DFT results

According to PET-OMat-S (machine-learned potential), HfO2 in P3221 has a unit cell volume (9 atoms) of 223.7 Å³. According to SevenNet-0 (machine-learned potential), RbYIn₂Cl₆ in R3 has a unit cell volume (hexagonal axes, 30 atoms) of 1046 Å³ and a volume per atom of 34.87 Å³. According to PET-OMAD-S+D3(BJ) (machine-learned potential), alpha-AgGaO₂ in R3̄m has a unit cell volume (hexagonal axes) of 140.0 Å³ and a number of atoms in the cell of 12. At the r2SCAN+rVV10 level, PtVSbS₆ in P2₁/m shows a unit cell volume (Z = 8) of 1464 Å³. At the DFT (PBEsol) level, CdHg₃SSe₃ in Amm2 shows a unit cell volume of 446.5 Å³ and a number of formula units Z of 2. According to r2SCAN meta-GGA, Hf2TiCu4Si4 in Immm has a unit cell volume of 312.6 Å³ and a number of formula units Z of 2. At the rVV10 level, Ti2SiPTe2 in P-4m2 shows a unit cell volume of 125.9 Å³ and a number of atoms in the cell of 6. According to DFT (PBEsol), YPdAl in Pnma has a unit cell volume of 232.1 Å³ and a number of formula units Z of 4.